Calculated properties

r²SCAN gives Al9 Ba1 Fe2 [P6/mmm] an isochoric heat capacity (50 K) of 46 J/(mol K), an isochoric heat capacity (100 K) of 138 J/(mol K), an isochoric heat capacity (200 K) of 234 J/(mol K), an isochoric heat capacity (298 K) of 266 J/(mol K), an isochoric heat capacity (600 K) of 290 J/(mol K) and an isochoric heat capacity (1000 K) of 296 J/(mol K). r²SCAN predicts that Ba1 Ge1 Zn1 [P6$_3$/mmc] has an isochoric heat capacity (50 K) of 36.3 J/(mol K), an isochoric heat capacity (100 K) of 59.7 J/(mol K), an isochoric heat capacity (200 K) of 70.5 J/(mol K), an isochoric heat capacity (298 K) of 72.9 J/(mol K), an isochoric heat capacity (600 K) of 74.4 J/(mol K) and an isochoric heat capacity (1000 K) of 74.7 J/(mol K). r²SCAN+rVV10 predicts that Ga1 Ge1 Sb1 [P$\bar{3}$m1] has an isochoric heat capacity (50 K) of 25.2 J/(mol K), an isochoric heat capacity (100 K) of 48.9 J/(mol K), an isochoric heat capacity (200 K) of 66.0 J/(mol K), an isochoric heat capacity (298 K) of 70.5 J/(mol K), an isochoric heat capacity (600 K) of 73.8 J/(mol K) and an isochoric heat capacity (1000 K) of 74.4 J/(mol K). r²SCAN predicts that Ba2TaO4 [I4/mmm] has an isochoric heat capacity (50 K) of 37.1 J/(mol K), an isochoric heat capacity (100 K) of 80.5 J/(mol K), an isochoric heat capacity (200 K) of 128.1 J/(mol K), an isochoric heat capacity (298 K) of 149.1 J/(mol K), an isochoric heat capacity (600 K) of 167.3 J/(mol K) and an isochoric heat capacity (1000 K) of 171.5 J/(mol K). r²SCAN predicts that Sr3Mg2Cu2P4 [P-3m1] has an isochoric heat capacity (50 K) of 66 J/(mol K), an isochoric heat capacity (100 K) of 157 J/(mol K), an isochoric heat capacity (200 K) of 231 J/(mol K), an isochoric heat capacity (298 K) of 253 J/(mol K), an isochoric heat capacity (600 K) of 268 J/(mol K) and an isochoric heat capacity (1000 K) of 273 J/(mol K). r²SCAN gives BaCu2F7 [C2/c] an isochoric heat capacity (50 K) of 45 J/(mol K), an isochoric heat capacity (100 K) of 112 J/(mol K), an isochoric heat capacity (200 K) of 187 J/(mol K), an isochoric heat capacity (298 K) of 216 J/(mol K), an isochoric heat capacity (600 K) of 240 J/(mol K) and an isochoric heat capacity (1000 K) of 246 J/(mol K). r²SCAN gives F6 Mg1 Pd1 [R$\bar{3}$] an isochoric heat capacity (50 K) of 24.0 J/(mol K), an isochoric heat capacity (100 K) of 69.6 J/(mol K), an isochoric heat capacity (200 K) of 129.6 J/(mol K), an isochoric heat capacity (298 K) of 159.2 J/(mol K), an isochoric heat capacity (600 K) of 187.2 J/(mol K) and an isochoric heat capacity (1000 K) of 195.2 J/(mol K). r²SCAN predicts that Ag2GaBS4 [I-4] has an isochoric heat capacity (50 K) of 55.2 J/(mol K), an isochoric heat capacity (100 K) of 97.6 J/(mol K), an isochoric heat capacity (200 K) of 148.8 J/(mol K), an isochoric heat capacity (298 K) of 171.2 J/(mol K), an isochoric heat capacity (600 K) of 191.2 J/(mol K) and an isochoric heat capacity (1000 K) of 196.0 J/(mol K). r²SCAN+U predicts that Bi2 Mn1 O6 Zn1 [R3] has an isochoric heat capacity (50 K) of 43 J/(mol K), an isochoric heat capacity (100 K) of 93 J/(mol K), an isochoric heat capacity (200 K) of 167 J/(mol K), an isochoric heat capacity (298 K) of 203 J/(mol K), an isochoric heat capacity (600 K) of 236 J/(mol K) and an isochoric heat capacity (1000 K) of 244 J/(mol K). r²SCAN gives Er2 Rh3 Si1 [R$\bar{3}$m] an isochoric heat capacity (50 K) of 53.4 J/(mol K), an isochoric heat capacity (100 K) of 102.6 J/(mol K), an isochoric heat capacity (200 K) of 133.2 J/(mol K), an isochoric heat capacity (298 K) of 141.6 J/(mol K), an isochoric heat capacity (600 K) of 147.6 J/(mol K) and an isochoric heat capacity (1000 K) of 148.8 J/(mol K). r²SCAN gives Ag2 Ba1 S4 Ti1 [I222] an isochoric heat capacity (50 K) of 80.8 J/(mol K), an isochoric heat capacity (100 K) of 128.8 J/(mol K), an isochoric heat capacity (200 K) of 169.6 J/(mol K), an isochoric heat capacity (298 K) of 184.0 J/(mol K), an isochoric heat capacity (600 K) of 195.2 J/(mol K) and an isochoric heat capacity (1000 K) of 198.4 J/(mol K). r²SCAN gives Li3AsO4 [Pmn21] an isochoric heat capacity (50 K) of 12.0 J/(mol K), an isochoric heat capacity (100 K) of 41.6 J/(mol K), an isochoric heat capacity (200 K) of 101.6 J/(mol K), an isochoric heat capacity (298 K) of 138.4 J/(mol K), an isochoric heat capacity (600 K) of 179.2 J/(mol K) and an isochoric heat capacity (1000 K) of 192.0 J/(mol K). r²SCAN predicts that C4 Mn1 N6 [P4$_2$/mnm] has an isochoric heat capacity (50 K) of 48 J/(mol K), an isochoric heat capacity (100 K) of 97 J/(mol K), an isochoric heat capacity (200 K) of 146 J/(mol K), an isochoric heat capacity (298 K) of 176 J/(mol K), an isochoric heat capacity (600 K) of 219 J/(mol K) and an isochoric heat capacity (1000 K) of 244 J/(mol K). r²SCAN predicts that Gd2 O15 W4 [P2$_1$/c] has an isochoric heat capacity (50 K) of 101 J/(mol K), an isochoric heat capacity (100 K) of 208 J/(mol K), an isochoric heat capacity (200 K) of 328 J/(mol K), an isochoric heat capacity (298 K) of 391 J/(mol K), an isochoric heat capacity (600 K) of 475 J/(mol K) and an isochoric heat capacity (1000 K) of 504 J/(mol K). r²SCAN+U gives Mn2VO5 [C2/c] an isochoric heat capacity (50 K) of 22.4 J/(mol K), an isochoric heat capacity (100 K) of 64.8 J/(mol K), an isochoric heat capacity (200 K) of 122.4 J/(mol K), an isochoric heat capacity (298 K) of 151.2 J/(mol K), an isochoric heat capacity (600 K) of 183.2 J/(mol K) and an isochoric heat capacity (1000 K) of 193.6 J/(mol K). r²SCAN+rVV10 predicts that Cu2InAlTe4 [I-42m] has an isochoric heat capacity (50 K) of 82.4 J/(mol K), an isochoric heat capacity (100 K) of 142.4 J/(mol K), an isochoric heat capacity (200 K) of 180.0 J/(mol K), an isochoric heat capacity (298 K) of 190.4 J/(mol K), an isochoric heat capacity (600 K) of 196.8 J/(mol K) and an isochoric heat capacity (1000 K) of 198.4 J/(mol K). r²SCAN+U predicts that KNaMnO2 [Cccm] has an isochoric heat capacity (50 K) of 24.5 J/(mol K), an isochoric heat capacity (100 K) of 59.0 J/(mol K), an isochoric heat capacity (200 K) of 95.0 J/(mol K), an isochoric heat capacity (298 K) of 109.0 J/(mol K), an isochoric heat capacity (600 K) of 120.5 J/(mol K) and an isochoric heat capacity (1000 K) of 123.0 J/(mol K). r²SCAN+rVV10 gives MgCd3Se4 [P-43m] an isochoric heat capacity (50 K) of 80.8 J/(mol K), an isochoric heat capacity (100 K) of 140.0 J/(mol K), an isochoric heat capacity (200 K) of 179.2 J/(mol K), an isochoric heat capacity (298 K) of 189.6 J/(mol K), an isochoric heat capacity (600 K) of 196.8 J/(mol K) and an isochoric heat capacity (1000 K) of 198.4 J/(mol K). r²SCAN predicts that In1 Ir1 Se3 [C2/m] has an isochoric heat capacity (50 K) of 39.5 J/(mol K), an isochoric heat capacity (100 K) of 82.5 J/(mol K), an isochoric heat capacity (200 K) of 111.0 J/(mol K), an isochoric heat capacity (298 K) of 118.0 J/(mol K), an isochoric heat capacity (600 K) of 123.0 J/(mol K) and an isochoric heat capacity (1000 K) of 124.0 J/(mol K). r²SCAN predicts that Ag2 Ge1 Mn2 S6 [C2/m] has an isochoric heat capacity (50 K) of 76 J/(mol K), an isochoric heat capacity (100 K) of 154 J/(mol K), an isochoric heat capacity (200 K) of 229 J/(mol K), an isochoric heat capacity (298 K) of 252 J/(mol K), an isochoric heat capacity (600 K) of 268 J/(mol K) and an isochoric heat capacity (1000 K) of 272 J/(mol K). r²SCAN predicts that Al1 Ga1 Mg1 O4 [P4$_1$22] has an isochoric heat capacity (50 K) of 5.6 J/(mol K), an isochoric heat capacity (100 K) of 28.7 J/(mol K), an isochoric heat capacity (200 K) of 84.0 J/(mol K), an isochoric heat capacity (298 K) of 119.7 J/(mol K), an isochoric heat capacity (600 K) of 157.5 J/(mol K) and an isochoric heat capacity (1000 K) of 168.0 J/(mol K). r²SCAN gives As1 Na3 S3 [P2$_1$3] an isochoric heat capacity (50 K) of 54.6 J/(mol K), an isochoric heat capacity (100 K) of 110.6 J/(mol K), an isochoric heat capacity (200 K) of 151.2 J/(mol K), an isochoric heat capacity (298 K) of 163.1 J/(mol K), an isochoric heat capacity (600 K) of 171.5 J/(mol K) and an isochoric heat capacity (1000 K) of 173.6 J/(mol K). r²SCAN+U predicts that MgFe2PdO6 [R3] has an isochoric heat capacity (50 K) of 14 J/(mol K), an isochoric heat capacity (100 K) of 59 J/(mol K), an isochoric heat capacity (200 K) of 142 J/(mol K), an isochoric heat capacity (298 K) of 187 J/(mol K), an isochoric heat capacity (600 K) of 231 J/(mol K) and an isochoric heat capacity (1000 K) of 242 J/(mol K). r²SCAN+U predicts that Cs2 F6 Fe1 Tl1 [Fm$\bar{3}$m] has an isochoric heat capacity (50 K) of 108 J/(mol K), an isochoric heat capacity (100 K) of 159 J/(mol K), an isochoric heat capacity (200 K) of 209 J/(mol K), an isochoric heat capacity (298 K) of 228 J/(mol K), an isochoric heat capacity (600 K) of 243 J/(mol K) and an isochoric heat capacity (1000 K) of 247 J/(mol K).